crystal & symmetry & functional & result \\
\hline
Ga₅NP₄ & R3m, No. 160 & HISS & unit cell volume (hexagonal axes) 544.3 Å³; number of formula units Z 3; volume per atom 18.14 Å³ \\
PrIr₃B₂ & P6/mmm, No. 191 & r2SCAN & unit cell volume (Z = 1) 82.68 Å³; volume per atom 13.78 Å³ \\
Ti5NbN6 & P-3m1 & PBEsol & unit cell volume (12 atoms) 114.1 Å³; volume per atom 9.505 Å³ \\
Y3PbC & Pm-3m & r2SCAN+rVV10 & unit cell volume 117.0 Å³; number of atoms in the cell 5; volume per atom 23.41 Å³ \\
La₂ZnBi₄ & P4̄m2, No. 115 & r2SCAN+rVV10 & unit cell volume (Z = 1) 212.8 Å³ \\
Mg₂SiO₄ & Fd3̄m, No. 227 & rigid-ion Morse (force field) & unit cell volume (Z = 8) 542.0 Å³; volume per atom 9.679 Å³ \\
Mn₂AlB₂ MAB phase & - & PBEsol & unit cell volume 88.70 Å³; number of atoms in the cell 10 \\
1T-GeS₂ & - & r2SCAN+D4 & unit cell volume 59.76 Å³; number of atoms in the cell 3; volume per atom 19.92 Å³ \\
UO3 & P212121 & PBEsol+U & unit cell volume (16 atoms) 218.4 Å³ \\
Co2I3Cl & P21 & r2SCAN+rVV10 & unit cell volume 395.0 Å³; number of formula units Z 2 \\
MgZrAgTl & F4̄3m, No. 216 & PBEsol & unit cell volume 326.5 Å³; number of atoms in the cell 16 \\
K₂LiMnCl₅ & Cmc2₁, No. 36 & r2SCAN+U+rVV10 & unit cell volume (Z = 4) 882.0 Å³; volume per atom 24.50 Å³ \\
elpasolite Cs₂NaScCl₆ & - & r2SCAN & unit cell volume 1162 Å³; number of atoms in the cell 40 \\
HgFeRh₄Al₂ & P4/mmm, No. 123 & r2SCAN+rVV10 & unit cell volume (8 atoms) 112.7 Å³ \\
NiSe₄ & C2/m, No. 12 & r2SCAN+rVV10 & unit cell volume (20 atoms) 522.6 Å³ \\
AgInO₂ & R3m, No. 160 & MACE-MPA-0 (machine-learned potential) & unit cell volume (hexagonal axes, 12 atoms) 177.0 Å³ \\
GaAl₂N₃ & P3̄m1, No. 164 & LDA & unit cell volume (6 atoms) 50.74 Å³; volume per atom 8.457 Å³ \\
K₂Cl₃F₆ & P1̄, No. 2 & r2SCAN & unit cell volume 213.3 Å³; number of formula units Z 1 \\
Ta₅S₂ & I4/mmm, No. 139 & r2SCAN & unit cell volume 243.0 Å³; number of atoms in the cell 14 \\
BaMgBiF & P4/nmm & PBEsol & unit cell volume 208.6 Å³; number of atoms in the cell 8; volume per atom 26.08 Å³ \\
Fe3Co3Pd4 & P3m1 & r2SCAN & unit cell volume 130.7 Å³; number of formula units Z 1 \\
ZrGeO₄ & I4̄m2, No. 119 & PET-OMat-S+D3(BJ) (machine-learned potential) & unit cell volume (12 atoms) 151.5 Å³; volume per atom 12.63 Å³ \\
Gd2O2Te & I4/mmm & PBEsol & unit cell volume 191.7 Å³; number of formula units Z 2 \\
K₂U₂SnSe₆ & C2/m, No. 12 & r2SCAN+rVV10 & unit cell volume (Z = 2) 702.5 Å³ \\